DFT results

crystal	symmetry	functional	μe (AMSET, 600 K) [cm²/(V s)]	(S²σ)_max (n-type, T = 600 K, AMSET) [μW/(cm K²)]	S (AMSET, ne = 10¹⁹ cm⁻³, T = 600 K) [μV/K]	maximum n-type thermoelectric figure of merit at 600 K for an assumed κL	electron mobility μe at 600 K along the second-highest-mobility axis (AMSET) [cm²/(V s)]	Fröhlich scattering rate for electrons in the pristine material at 600 K [per ps]
Ag2Ga2SeS3	C2	AMSET without the carriers' screening of phonons (r²SCAN's bands fitted to HSE06's, with spin-orbit coupling)	106	4.5	-182	0.22	104	76.8
Al2CO	R-3m	AMSET without the carriers' screening of phonons (r²SCAN's bands fitted to HSE06's, with spin-orbit coupling)	63	2.9	-199	0.16	51	83.8